Simulation summary

| compound | symmetry | method | real part of the dielectric constant at a wavelength of 633 nm | imaginary part of the dielectric function at 633 nm |
|---|---|---|---|---|
| Y6AgS4 | Cmcm | r²SCAN | -6.1 | 8.6 |
| Ca<sub>2</sub>Rh<sub>3</sub>ZnAs<sub>4</sub> | P-4m2 | r²SCAN | -4.3 | 9.0 |
| Hf<sub>2</sub>S | P-3m1 | r²SCAN | 6.8 | 17 |
| Ni<sub>3</sub>Zn<sub>4</sub> | R-3m | r²SCAN | -7.0 | 12 |
| AgGa<sub>8</sub> | I4/mmm | r²SCAN | -54 | 23 |
| MgV2Ni9 | P4/mmm | r²SCAN | -10 | 45 |
| TaNb<sub>2</sub>W | P4/mmm | r²SCAN | -0.35 | 21 |
| NiPtGa4 | P4/mmm | r²SCAN | -9.5 | 7.1 |
| ordered BaIn<sub>0.5</sub>Ga<sub>1.5</sub> | Fmmm | r²SCAN | 1.4 | 5.7 |
| La<sub>4</sub>As<sub>2</sub>PTe | P2/m | r2SCAN+rVV10 | 9.3 | 6.2 |
| BaGa<sub>2</sub>Sn<sub>2</sub> | I4/mmm | r²SCAN | 2.5 | 28 |
| CuAg4Ga7 | P-3m1 | r²SCAN | -27 | 22 |
| Ca2LaNi6Zn9 | P6/mmm | r²SCAN | -3.7 | 17 |
| La<sub>3</sub>CuAg<sub>2</sub> | Cmmm | r²SCAN | -3.8 | 13 |
| TiNb4B6 | Cmmm | r²SCAN | 1.5 | 20 |
| CuAuSi | F-43m | r²SCAN | -16 | 2.2 |